Simulation summary

crystal & symmetry & system & theory & remark & result \\
\hline
CaAg3Al5 & Cmcm & - & r2SCAN meta-GGA & - & plasma frequency ω_p 3.96 eV; root-mean-square Fermi velocity 6.82 ×10⁵ m/s; figure of merit ρ_0λ 22.4 ×10⁻¹⁶ Ω m²; min. plasma freq. 3.29 eV; maximum Drude plasma frequency 4.67 eV; resistivity × MFP along the best axis 17.4 ×10⁻¹⁶ Ω m² \\
IO2 & P21/c & - & r2SCAN and r2SCAN+rVV10 & - & electronic contribution to the dielectric constant 5.19; ionic dielectric constant 11.9; refraction index 2.28; birefringence 0.397; reflectance R (hν < E_g) 0.152; electronic part of the polarisability (α_el) 6.61 Å³ per formula unit \\
Ni4B3 & C2/c & - & r2SCAN meta-GGA & - & unscreened Drude plasma frequency ħω_p 3.06 eV; minimum unscreened plasma energy over polarizations 2.76 eV; percentage of solar radiation absorbed by an opaque slab 44 %; VLT (10 nm film) 23 %; avg. Im ε_inter for λ from 800 to 2500 nm 36 \\
Mg2Sn (111) grown on CsPbCl3 (100) & - & - & r2SCAN+rVV10 & - & ideal work of separation 0.75 J m-2; smallest cross-interface atomic separation 2.39 Å; interfacial dipole energy -0.52 eV \\
Sr4PBiS & I4mm & at 1 GPa & r2SCAN meta-GGA & - & atomic volume 34.5 Å³ per atom \\
Na2TiVO5 & Cmc21 & - & r2SCAN+U & - & effective density of states at the valence band edge at room temperature 7.2e+20 cm^-3; energy offset ΔE to the next same-spin valence band 0.00 eV; energy separation between the spin-up and spin-down valence-band maxima 1.56 eV \\
La2TiO5 (001) grown on CdTe (110) & - & - & r2SCAN+rVV10 & - & ideal work of separation 0.59 J m-2; smallest cross-interface atomic separation 2.19 Å; interfacial dipole energy -1.27 eV \\
glassy SnInMgOx (Sn:In:Mg = 49:34:17) & - & - & r2SCAN+rVV10 & a learned potential made the glass; this method failed its lab check; its conductivities tend to be low & Allen-Feldman thermal conductivity at room temperature 0.779 W/m-K; thermal diffusivity α at room temperature 0.316 mm²/s \\
Sc6AsP2Se3 & C2/m & - & r2SCAN meta-GGA & - & atomic volume 19.9 Å³ per atom \\
3R-NbS2 & R3m & neutral Nb vacancy, Nb-rich & r2SCAN+rVV10 & - & unrelaxed E_form 6.90 eV; change in total magnetization 1 Bohr magnetons \\
BTeF & Amm2 & - & PBEsol+D3(BJ) & doubtful: it relaxed to a cell whose proportions differ from the given one's by over 8% & lowest zone-center optical phonon frequency (negative if imaginary) 65.56 1/cm \\
L12 GaFe3 & Pm-3m & - & r2SCAN meta-GGA & - & Fe-site V_zz -5.89 ×10²¹ V/m²; quadrupole asymmetry parameter for iron 0.00; Ga-site V_zz 0.00 ×10²¹ V/m² \\
Cr2BaNaF9 & P21/c & - & r2SCAN+U & - & NN Cr–F separation 1.87 Å; NN Na–F separation 2.22 Å; NN Ba–F separation 2.70 Å \\
I41/amd Mo2N(001) on Pm-3m ScRh3(100) & - & - & r2SCAN+rVV10 & - & ideal work of separation 4.19 J m-2; smallest cross-interface atomic separation 2.21 Å; CPD -1.26 eV \\
Cd2HgMgSe4 & I-42m & H in an interstitial position (H_i) & HSE06 hybrid DFT & - & E(1+/0) - E_VBM 1.59 eV; E_CBM - E(1+/0) 0.01 eV \\
BiCuSe2 & R3m & - & r2SCAN meta-GGA & - & lowest zone-center optical phonon frequency (negative if imaginary) 40.15 1/cm \\
Cd3MgTe4 & I-42m & electrons as charge carriers & r2SCAN+SOC & - & thermoelectric power (TEP) at 900 K with doping of 1e+18 per cubic centimetre -382 μV K⁻¹; thermoelectric power (TEP) at 900 K with doping of 1e+19 per cubic centimetre -196 μV K⁻¹; thermoelectric power (TEP) at 900 K with doping of 1e+20 per cubic centimetre -75 μV K⁻¹ \\
amorphous Ge28S72 & - & - & r2SCAN+rVV10 & a learned potential made the glass & mass density (ρ) 2.521 g/cm3; elastic modulus 11.386 GPa; mean coordination number ⟨r⟩ 2.560; average bond length d_avg 2.213 Å; energy of formation ΔE_f -0.233 eV/atom \\
Al2BaGeS6 & P1 & - & r2SCAN meta-GGA & signs depend on the cell's orientation & piezoelectric strain tensor component d11 1.0 pC/N; piezoelectric strain tensor component d12 -1.1 pC/N; piezoelectric strain tensor component d13 -2.6 pC/N; piezoelectric strain tensor component d14 5.0 pC/N; piezoelectric strain tensor component d15 27.3 pC/N; piezoelectric strain tensor component d16 -9.7 pC/N \\
BiSb2Te4(01-12) surface & R-3m & terminated by Te over Te and Sb & r2SCAN+rVV10 & - & surface relaxation Δz of the outer Te atoms (relative to the slab center, outward positive) 0.04 Å \\
AlGa6P6As & R3m & at 1 GPa & r2SCAN meta-GGA & - & atomic volume 20.4 Å³ per atom \\
Sr2Pb2MnFeTaWO12 & Cc & - & r2SCAN meta-GGA & - & computed bandgap energy 0.61 eV \\
Mg4La & Immm & - & r2SCAN meta-GGA & - & smallest magnesium–magnesium separation d_min 3.02 Å; smallest lanthanum–lanthanum separation d_min 3.46 Å \\
PrSeF & P4/nmm & - & r2SCAN shifted to the HSE06 gap & 4f levels left out & computed absorption onset energy minus bandgap 0.38 eV; photon energy at which the direct absorption coefficient reaches 10 μm⁻¹ 3.81 eV; direct absorption coefficient at 589 nm 0.80 per μm; ideal solar cell efficiency for a 0.5 μm thick absorber with direct absorption only 17.1 % \\